First-principles data

compound  symmetry  case  functional  remark  result
Ir2CoNiAl4  P4/mmm  substitutional Ag impurity at the Ni site (Ag_Ni), substitution level 1/4  MACE-MPA-0 (machine-learned potential)  -  ΔE_sub 1.34 eV
MgMn5O8  I-4m2  -  r²SCAN+U  the magnetic order is undecided  highest magnetic moment on any atom 4.01 μB; magnetization 0.37 T; energy change from FM to the most stable non-FM ordering -43 meV per magnetic atom
CeGaSn2Cl8  P-1  tin-119 Mössbauer spectra  r²SCAN  -  Sn Mössbauer shift δ (w.r.t. CaSnO3 or SnO2) 4.04 mm/s; quadrupolar splitting for Sn 1.08 mm/s; EFG V_zz (Sn) -13.0 ×10²¹ V/m²; η of the EFG at Sn 0.19
rutile NbO2  -  lattice fixed to that of MoO2  TM  -  average DOS within approximately ±0.2 eV of the Fermi level 0.825 states/eV per atom
Na2Ga2GeO6  C2/m  -  r²SCAN shifted to the HSE06 gap  -  index of refraction at 589 nm for light polarized perpendicular to the ab-plane 1.71; index of refraction along a at a wavelength of 589 nm 1.80; n (E ∥ b, λ = 589 nm) 1.80
Li2ClI  I-42d  +1.5% (001) biaxial strain  AM05  -  orientationally averaged electronic relative permittivity ε_r,∞ 2.905; n_avg (long-wavelength limit, mean over directions) 1.704; signed birefringence (n_ε − n_ω) 0.006
Er2NiGe  P2_1/m  -  r²SCAN  -  compression modulus 90 GPa
Pd2InGa  P4/mmm  -  r²SCAN  -  calculated band gap E_g 0.00 eV